Computed values

Within r²SCAN, VRbSe2 in I-4m2 is found to have a longitudinal sound velocity vl (polycrystalline) of 3.562 km s⁻¹, a transverse acoustic velocity vT in polycrystalline form of 1.925 km s⁻¹ and a θD^el of 209.2 K.